Simulation summary

1. Tl2TeCl4IBr (I4): PBEsol mixing enthalpy with respect to I4/m Tl2TeCl4I2 and I4/m Tl2TeCl4Br2 2.667 meV atom⁻¹, directionally averaged hole effective mass (harmonic mean) 1.669 m_0